First-principles data

Mg1 Pt2 Ti1 [Fm-3m] / r2SCAN+rVV10 / theoretical band gap 0.0 eV